Task: estimate the PET-OMAD-S+D3(BJ) (machine-learned potential) result for InGa3Al2Sb6 in Pmm2.
Answer: wavenumber of the lowest-lying optical phonon at the Brillouin zone centre (negative if imaginary) 34.17 1/cm, average lattice thermal conductivity at room temperature 10.20 W/m·K and mean κ_lat of the monoisotopic crystal at room temperature 10.29 W/m·K